DFT results

Compound  Symmetry  System  Method  ΔHf [eV per atom]
Ca₂CuIrO₆  P1̄  -  DFT (r2SCAN)  -1.80
Ag₃Mn(NO₃)F₆  P1  -  DFT (r2SCAN)  -1.44
MgHfGa₆  P4/mmm  -  r2SCAN+D3(BJ)  -0.22
Rb3Ce2YSe6  C2/m  -  r2SCAN+rVV10  -2.02
Ca3TiO5  P21/c  no spin  DFT (r2SCAN)  -3.29
KCu₇Mn₄Ge₄Se₁₆  P1  -  hybrid DFT (HSE06)  -0.56
RbKAgAs  P2₁/m  -  r2SCAN+D3(BJ)-ATM  -0.49
C₁₀H₈N₂O  P1̄  -  r2SCAN+rVV10  -0.01